- Sr$_2$BN$_2$I (No. 11): r²SCAN C$_{46}$ -1.2 GPa
- Sc$_4$O (No. 221): GGA-PBEsol (remark: without LO-TO splitting) top zone-centre optical mode 341 cm^-1
- LaNb$_7$O$_{19}$ (No. 150): r²SCAN O 2p orbital occupancy per atom 4.8, normalized first moment of the occupied O 2p projected density of states about the VBM -2.54 eV
- TmZnSn (No. 194): GGA-PBEsol atomic volume 22 A^3/atom
- Mn3Ni2RhAs3 (Amm2): r²SCAN N(E$_F$) 0.38 per eV per atom
- K2AgRhBr6 (P-3m1): r²SCAN+rVV10 with independent particles and HSE06's gap, where absorption reaches 1 per μm (remark: by direct transitions alone, 0.22 eV above the indirect gap) optical absorption edge taken at α = 1 μm⁻¹ 2.48 eV
- Ca3Zr2SnN6 (C2/m): HSE calculated E$_g$ 2.0 eV
- BaTa2O3(AsO4)2 (R-3m): r²SCAN bulk modulus 76.3 GPa
- Ni$_5$Zn$_4$Al (No. 123): r²SCAN N_3d(E$_F$) of Ni in states/(eV·Ni atom) 0.44, N_3d(E$_F$) of Zn in states/(eV·Zn atom) 0.010, N_3p(E$_F$) of Al in states/(eV·Al atom) 0.31
- La4CuO7 (C2/m): WC density of states within about 0.4 eV of the Fermi energy 0.064 states/eV per atom
- BaRhGe$_3$ (No. 107): r²SCAN interband contribution to ε$_2$ at 3 eV 14, interband contribution to ε$_2$ at 5 eV 7.6
- C$_{10}$H$_{20}$CuN$_2$O$_4$ (No. 1): HSE calculated minimum direct band gap 4.78 eV
- SnO$_2$ (100) (P4$_2$/mnm)/SiC (100) (F$\bar{4}$3m) heterojunction, lattice match 2: r²SCAN+rVV10 with HSE06 band edges CBM of SnO$_2$ relative to SiC -1.15 eV
- amorphous LaAlO3, Si on O's site, mean over sites: HSE (remark: this method failed its lab check; a learned potential made the glass) E(−1/−2) - E$_{VBM}$ 3.80 eV, E$_{CBM}$ - E(−1/−2) 1.47 eV, E(+2/0) - E$_{VBM}$ 3.94 eV, E$_{CBM}$ - E(+2/0) 1.33 eV, E(0/−2) - E$_{VBM}$ 4.13 eV, E$_{CBM}$ - E(0/−2) 1.14 eV
- Ca$_2$RhPtGe$_4$ (No. 38): r²SCAN DOS at E$_F$ with SOC 0.35 per eV per atom
- TbYNBr$_3$ (No. 12): r²SCAN+rVV10 (remark: 4f levels left out) hull distance 8 meV atom⁻¹, density 5.45 g/cm³
- TiPd4Zn2Ga (P4/mmm): r²SCAN distance between the nearest palladium and gallium atoms 2.65 Å, distance between the nearest palladium and zinc atoms 2.65 Å, distance between the nearest titanium and palladium atoms 2.68 Å
- La$_2$Au$_2$Zn (No. 12): r²SCAN Zn 3d orbital occupancy per atom 9.9, barycentre of the filled part of the Zn 3d band referenced to the Fermi energy -7.52 eV
- Sr$_4$BiNTe (No. 63): r²SCAN+rVV10 mean Bader basin volume V$_{Bader}$ of Sr 20.7 Å3, mean Bader basin volume V$_{Bader}$ of Bi 61.4 Å3, mean Bader basin volume V$_{Bader}$ of N 20.4 Å3, mean Bader basin volume V$_{Bader}$ of Te 55.5 Å3
- AuCu (No. 51): OFR2 (remark: doubtful: it includes the strain energy of another functional's geometry) total energy with respect to the I41/amd structure -17.90 meV atom⁻¹
- RbRhIO$_6$ (No. 149): r²SCAN VBM offset between the two spin channels 0.22 eV, opposite-spin conduction band edge above the CBM 1.76 eV
- magnesium carbodiimide(01$\bar{1}$2) (No. 166): r²SCAN VBM depth below vacuum 5.7 eV
- C49-TiSi2 on Si(001), with segregated Pd: r²SCAN interface energy E$_{int}$ 1.33 J m⁻²
- Sr2CaAg2 (P4/mbm), La substituting for Sr, 1 in 12: GGA-PBEsol density of states within about 0.4 eV of the Fermi energy 0.708 states/eV per atom